With r²SCAN+rVV10, we obtain for amorphous Si78B22 oxynitride with 45% N (remark: a learned potential made the glass; the cells have voids) a S_vib at T = 300 K of 1.37 k_B per atom and an energy of zero-point motion of 114 meV atom⁻¹. Calculations on amorphous boron-carbon (51 at.% B and 49 at.% C, density 1.772 g/cm³) with r²SCAN+rVV10 (remark: a learned potential made the glass) yield a S_vib at T = 300 K of 0.929 k_B per atom and an energy of zero-point motion of 134 meV atom⁻¹. Calculations on amorphous Si-Al-B-O (cation ratio Si:Al:B = 61:27:12) with r²SCAN+rVV10 (remark: a learned potential made the glass) yield a S_vib at T = 300 K of 1.70 k_B per atom and an energy of zero-point motion of 104 meV atom⁻¹. Calculations on amorphous Hf65Sc35 oxide with r²SCAN+rVV10 (remark: a learned potential made the glass) yield a S_vib at T = 300 K of 2.37 k_B per atom and an energy of zero-point motion of 67.6 meV atom⁻¹. Calculations on amorphous Zr70Cu30 with r2SCAN meta-GGA (remark: a learned potential made the glass) yield a S_vib at T = 300 K of 4.64 k_B per atom and an energy of zero-point motion of 25.2 meV atom⁻¹. Calculations on amorphous Ta-La-O (cation ratio Ta:La = 75:25) with r²SCAN+rVV10 (remark: a learned potential made the glass) yield a S_vib at T = 300 K of 2.56 k_B per atom and an energy of zero-point motion of 68.1 meV atom⁻¹. With r2SCAN meta-GGA, we obtain for iron-cobalt-boron glass (76 at.% Fe, 10 at.% Co and 14 at.% B) (remark: a learned potential made the glass; some cells are partly ordered) a S_vib at T = 300 K of 3.21 k_B per atom and an energy of zero-point motion of 44.6 meV atom⁻¹. Calculations on amorphous Si82Y18 oxide with r²SCAN+rVV10 (remark: a learned potential made the glass) yield a S_vib at T = 300 K of 1.85 k_B per atom and an energy of zero-point motion of 97.6 meV atom⁻¹. Calculations on amorphous (Zr0.64Ti0.36)O2 with r²SCAN+rVV10 (remark: a learned potential made the glass) yield a S_vib at T = 300 K of 2.16 k_B per atom and an energy of zero-point motion of 70.8 meV atom⁻¹. With r²SCAN+rVV10, we obtain for amorphous indium-germanium-selenium (14 at.% In, 40 at.% Ge and 46 at.% Se) (remark: a learned potential made the glass) a S_vib at T = 300 K of 4.91 k_B per atom and an energy of zero-point motion of 25.4 meV atom⁻¹. Calculations on amorphous Si28Ga10Se62 with r²SCAN+rVV10 (remark: a learned potential made the glass) yield a S_vib at T = 300 K of 4.20 k_B per atom and an energy of zero-point motion of 37.6 meV atom⁻¹. With r²SCAN+rVV10, we obtain for amorphous Si-La-O (cation ratio Si:La = 66:34) (remark: a learned potential made the glass) a S_vib at T = 300 K of 2.14 k_B per atom and an energy of zero-point motion of 87.7 meV atom⁻¹.